Computed values

DFT-r2SCAN gives La2NiGe2 [C2/m] an electronic density of states at the Fermi level N(E_F) of 0.37 per eV per atom.
r2SCAN+SOC gives MgCrP2O7 [P-1] a μ_orb of Cr (spins ∥ [−0.03 −0.49 1]) of -0.033 μ_B.
DFT-r2SCAN gives Sr2AuN [Cmcm] a shear elastic modulus of 24.9 GPa, a modulus of elasticity of 64.5 GPa, a Poisson's ratio ν of 0.29, a calculated density of 6.83 g cm⁻³, a K of 51.6 GPa and a universal elastic anisotropy index of 0.25.
HSE06+SOC predicts that n-type carriers in BaAg₂GeTe₃S [P1, triclinic] has a thermopower S with 1e+18 carriers/cm³ at 600 K of -462 μV/K, a thermopower S with 1e+19 carriers/cm³ at 600 K of -269 μV/K and a thermopower S with 1e+20 carriers/cm³ at 600 K of -106 μV/K.
r2SCAN+rVV10 with HSE06 band edges predicts that a Zr-site vacancy in 1T-ZrSe₂ [P3̄m1, trigonal] (in the growth that favours it most) has a midgap formation energy of 2.55 eV.
r2SCAN, at 300 K with vibrations gives Th₆Cd₂₃ [Fm3̄m, cubic] a vibrationally corrected r²SCAN volume at 300 K of 24.15 A^3/atom.
r2SCAN+rVV10 predicts that CsK₂Au₃Bi₂ [R3̄m, rhombohedral] has a V_zz(Cs) of -3.54 ×10²¹ V/m², an asymmetry parameter of the electric field gradient at Cs of 0.00, a magnitude of the Cs quadrupole coupling constant of 0.294 MHz, a highest NQR transition frequency for Cs of 0.063 MHz, a V_zz(K) of 1.93 ×10²¹ V/m² and an asymmetry parameter of the electric field gradient at K of 0.00.
r2SCAN+rVV10 predicts that (NH₄)₃Ta₂(NH)₃Cl₇ [Cmcm, orthorhombic] has a number of 3p electrons per chlorine atom in filled states of 5.5 and a DOS-weighted average of E − E_VBM over occupied Cl 3p states of -1.71 eV.
r2SCAN+U gives distorted infinite-layer CaFeO₂ a thermal pressure slope ∂P_th/∂T along a at 300 K of 3.8 MPa/K, a thermal pressure coefficient along the b axis at 300 K of 3.8 MPa/K and a thermal pressure slope ∂P_th/∂T along c at 300 K of 2.0 MPa/K.
DFT-r2SCAN gives Na₂PdPtO₄ [P2/m, monoclinic] a non-SOC r2SCAN band gap of 1.27 eV.
r2SCAN+rVV10 gives RbCdCl₃ [Pnma, orthorhombic] a vibrational Helmholtz free energy at 50 K of 23 meV/atom, a vibrational Helmholtz free energy at 100 K of 17 meV/atom, a vibrational Helmholtz free energy at 200 K of -9 meV/atom, a vibrational Helmholtz free energy at 298 K of -45 meV/atom, a vibrational Helmholtz free energy at 600 K of -202 meV/atom and a vibrational Helmholtz free energy at 1000 K of -470 meV/atom.
DFT-HSE06 gives ZnFeRhO₄ [Imma, orthorhombic] a largest magnitude of the magnetisation integrated over one Fe-centred atomic sphere of 4.06 μ_B and a largest magnitude of the magnetisation integrated over one O-centred atomic sphere of 0.19 μ_B.
DFT-r2SCAN gives V2ZnSi3 [C2] (remark: the magnetic order is undecided) a highest magnetic moment on any atom of 0.23 μ_B, a volume magnetization μ_0M of 0.00 T, a magnitude of the spin polarization at the Fermi level of 0.00 % and a lowest energy among non-FM spin configurations, referenced to FM of 0.0 meV per magnetic atom.
DFT-r2SCAN predicts that In₃PAs₂ [P3m1, trigonal] has an E_form of -0.4 eV per atom.
DFT-PBEsol predicts that Fe₃Ge [Fm3̄m, cubic] has a bulk resistivity at room temperature of 11 μΩ cm.
DFT-r2SCAN predicts that Cs₂SrCl₄ [I4/mmm, tetragonal] has an atomic volume of 40 A^3/atom.